(001)-oriented NbSbF10 surface [No. 2], F termination above F, from the bulk band edges
functional: r²SCAN+rVV10
VBM depth below vacuum: 11.11 eV

(010)-oriented Ag2MgGeS4 surface [No. 31], Ag2S2 termination above GeS, from the bulk band edges
functional: DFT-HSE06
VBM depth below vacuum: 6.20 eV

(110)-oriented ordered ZnTe0.25Se0.75 surface [No. 215], Zn2Se2 termination above Zn2TeSe, from the bulk band edges
functional: DFT-HSE06
VBM depth below vacuum: 6.01 eV

(110)-oriented monoclinic chromium(II) sulfide surface
functional: DFT-r2SCAN
VBM depth below vacuum: 5.39 eV

(110)-oriented Zn3S2Se surface [No. 36], 7.6 Å film
functional: r²SCAN+SOC
VBM depth below vacuum: 6.30 eV

(001)-oriented NbIrS4 surface [No. 31], 2 S termination above 2 S and Nb2Ir2, from the bulk band edges
functional: r²SCAN+rVV10
VBM depth below vacuum: 5.88 eV

P4O7S [P-1], (01-1) surface
functional: r²SCAN+rVV10
VBM depth below vacuum: 7.06 eV

(111)-oriented neodymium oxyhydride surface [No. 129], Nd termination above Nd2H4O4, from the bulk band edges
functional: DFT-HSE06
remark: 4f levels left out
VBM depth below vacuum: 4.45 eV

(11-20)-oriented 2H-silver ferrite surface [No. 194], a half-occupied layer of AgFeO2 termination above AgFeO2, from the bulk band edges
functional: r²SCAN+U
VBM depth below vacuum: 5.35 eV

(110)-oriented AgAlTeSe surface [No. 24], AgAlTe2 termination above Se, from the bulk band edges
functional: DFT-HSE06
VBM depth below vacuum: 6.06 eV

(1-10)-oriented CuP15 surface [No. 2], 2 P termination above P, from the bulk band edges
functional: DFT-HSE06
VBM depth below vacuum: 5.56 eV

(010)-oriented Ca3InN3 surface [No. 63], In termination above Ca2N3, from the bulk band edges
functional: DFT-r2SCAN
VBM depth below vacuum: 3.55 eV

(001)-oriented Ag4TeO5 surface [No. 87], 7.8 Å film
functional: DFT-HSE06
VBM depth below vacuum: 6.43 eV

(100)-oriented Cs2CaCl2I2 surface [No. 139], 5.4 Å film
functional: PBEsol+D3(BJ)
VBM depth below vacuum: 5.39 eV

(001)-oriented K4(H6TeO6)(P4O12)·2H2O surface [No. 15], 2 H termination above HO2 (out of KH2O3), O and Te, from the bulk band edges
functional: DFT-HSE06
VBM depth below vacuum: 7.74 eV

(0001)-oriented Ba2Ca2Zn3As3F5 surface [No. 166]
functional: DFT-r2SCAN
VBM depth below vacuum: 2.27 eV

(001)-oriented Y3BiO7 surface [No. 2], a half-occupied layer of Bi termination above O, from the bulk band edges
functional: DFT-HSE06
VBM depth below vacuum: 6.39 eV

(21-34)-oriented In6TeO12 surface [No. 148], O termination above In6TeO10, from the bulk band edges
functional: DFT-r2SCAN
VBM depth below vacuum: 6.92 eV

(011)-oriented TlCuHfSe3 surface [No. 63], Cu termination above Se, from the bulk band edges
functional: DFT-HSE06
VBM depth below vacuum: 5.28 eV

(001)-oriented Gd2S3-type yttrium oxide surface, 19.2 Å film
functional: r²SCAN+rVV10
VBM depth below vacuum: 4.09 eV

(112)-oriented Ag2Cu2O3 surface [No. 141], a half-occupied layer of AgCuO2 termination above AgCuO, from the bulk band edges
functional: DFT-HSE06
VBM depth below vacuum: 6.23 eV

(11-20)-oriented CsHSe surface [No. 160], 11.2 Å film
functional: HLE17
VBM depth below vacuum: 5.37 eV

(10-1)-oriented ordered GeTe0.5S0.5 surface [No. 11], Te termination above Ge, from the bulk band edges
functional: DFT-HSE06
VBM depth below vacuum: 4.69 eV

(100)-oriented trirutile nickel tantalate surface, 3 O termination above NiTa2, from the bulk band edges
functional: r²SCAN+U
VBM depth below vacuum: 8.44 eV